TiHfSc2P4 (P2/m)
functional: r²SCAN
main component Vzz of the EFG tensor at Hf: -3.09 ×10²¹ V/m²
η of the EFG at Hf: 0.21
absolute value of the nuclear quadrupole coupling constant of hafnium: 252 MHz
highest Hf NQR frequency: 53.7 MHz
main component Vzz of the EFG tensor at Ti: -0.86 ×10²¹ V/m²
η of the EFG at Ti: 0.32

L12 NbIr3(100)/tetragonal strontium hydride bromide (001) interface
functional: r2SCAN+rVV10
minimum atom–atom distance between film and substrate: 2.78 Å
potential step due to the interface dipole: 0.786 eV

GaLa5Te8 (I-4)
functional: r2SCAN + SOC
remark: The undoped crystal's own electrons and holes change the coefficient by 10 μV/K or more up to 10¹⁸ per cm³ at 900 K, and the second set's often at heavier doping and lower temperature too. Those values hang on the gap, and on giving electrons and holes the same relaxation time. r2SCAN usually makes a gap too narrow. HSE06 gives these bands a gap of 1.38 eV
undoped Seebeck coefficient at 900 K: -27 μV K⁻¹

Pt2VTa (Cmmm)
functional: r²SCAN
absolute value of the spin moment μS at the V site (SOC included): 1.60 μ_B

MgLiFrS2 (I-4m2)
functional: r2SCAN+rVV10
m*_DOS (electrons): 0.48 m0
Nc at room temperature: 8.4e+18 cm⁻³
ΔE to next CB: 0.67 eV
hole effective mass: 2.9 m0
mdh*: 7.2 m0
valence-band effective DOS at room temperature: 4.9e+20 cm⁻³

Ag2BaSiSe3S (P1)
functional: r2SCAN and r2SCAN+rVV10
n for E ∥ (θ = 85° from z, φ = −134° from x): 2.415
n for E ∥ (θ = 49° from z, φ = 132° from x): 2.544
n for E ∥ (θ = 42° from z, φ = −39° from x): 2.620

OsTlO4 (I4_1/a)
functional: r²SCAN
number of 2p electrons per oxygen atom in filled states: 4.7
EF-referenced center of mass of the occupied O 2p partial DOS: -5.21 eV

YbPb (P4/mmm), (001) surface, ending in half a plane of Yb over Pb
functional: r²SCAN
mean tensile surface stress (τ11 + τ22)/2: -0.4 N/m

rucklidgeite (Bi2PbTe4) (R-3m)
functional: LDA
average volume per atom: 32.9 A^3/atom

TaPtCoO6 (P4_2nm)
functional: r2SCAN+U
Bader volume averaged over Co sites: 7.3 Å^3
Bader volume averaged over Pt sites: 12.3 Å^3
Bader volume averaged over Ta sites: 8.9 Å^3
Bader volume averaged over O sites: 10.9 Å^3

alpha-V2O5, applied [010]–[001] shear of +0.75%
functional: r²SCAN
nearest-neighbor distance averaged over all atoms: 1.697 Å
distance from vanadium to the closest atom in its first coordination shell: 1.590 Å
largest V–ligand distance in the first coordination shell: 2.033 Å

Li2PoS3 (P2_1/c)
functional: r²SCAN
number of 6p electrons per polonium atom in filled states: 2.9
number of 3p electrons per sulfur atom in filled states: 4.9
VBM-referenced center of mass of the occupied S 3p partial DOS: -1.85 eV

tetragonal Mo5Si3 (I4/mcm), dilute Ga solute
functional: r²SCAN
remark: it replaces Si
solution energy referenced to the solute chemical potential at saturation: 0.14 eV
solute-induced volume change: 2.1 Å³ per solute atom

PtK2TeSe (Imm2)
functional: HSE06
computed band gap Eg: 1.80 eV

SbXeF7 (P2_1/c)
functional: HSE06
computed band gap Eg: 4.69 eV

Pt2Rh2Co3 (C2/m)
functional: r²SCAN
bulk modulus K: 223 GPa

Y4Sb3Se (Cmmm)
functional: r2SCAN+rVV10
shortest Y–Se distance: 3.01 Å
shortest Y–Sb distance: 3.04 Å

CrFeMgO4 (Imma)
functional: r2SCAN+U
bulk modulus K: 180 GPa

CrNaBr4 (C2/m)
functional: r2SCAN+U+rVV10
spontaneous magnetization: 0.22 T

Al2AgCo (P4/mmm)
functional: r²SCAN
remark: metallic, and in good metals electrons carry most of the heat
bulk-to-shear modulus ratio: 1.99
vl: 5.81 km s⁻¹
shear-wave speed cs: 3.19 km s⁻¹
average acoustic velocity: 3.55 km s⁻¹
TD: 441 K
κ_min: 1.2 W m⁻¹ K⁻¹

Li6AtBr5 (C2/m)
functional: r²SCAN
number of 6p electrons per astatine atom in filled states: 5.7
VBM-referenced center of mass of the occupied At 6p partial DOS: -0.88 eV
number of 4p electrons per bromine atom in filled states: 5.7
VBM-referenced center of mass of the occupied Br 4p partial DOS: -2.15 eV

wurtzite ZnO (P6_3mc), Sb at the Zn position (SbZn)
functional: r2SCAN with HSE06 band edges
remark: further charges may be stable
luminescence band width at room temperature for capture of a hole by the defect with charge +1: 0.49 eV

Ga3Cu4La2Si (P-4m2)
functional: r²SCAN
number of 4s electrons per gallium atom in filled states: 1.3
EF-referenced center of mass of the occupied Ga 4s partial DOS: -6.35 eV
number of 4p electrons per gallium atom in filled states: 2.5
EF-referenced center of mass of the occupied Ga 4p partial DOS: -2.48 eV
number of 3p electrons per silicon atom in filled states: 3.0
EF-referenced center of mass of the occupied Si 3p partial DOS: -3.18 eV

Y4Cu2AuSb8 (I-42m)
functional: r²SCAN
plasma energy: 4.69 eV
root mean square (RMS) electron velocity on the Fermi surface: 7.91 ×10⁵ m/s
electrical resistivity times electron MFP: 19.9 ×10⁻¹⁶ Ω m²
ωp,min: 2.74 eV
largest principal plasma frequency: 5.40 eV
electrical resistivity times electron mean free path (ρ·λ) for transport along the best axis: 16.1 ×10⁻¹⁶ Ω m²